Ni<sub>2</sub>PtRb<sub>2</sub>S<sub>4</sub> (space group Fmmm, No. 69) by r2SCAN meta-GGA -> computed minimum vertical band gap in the presence of SOC 1.30 eV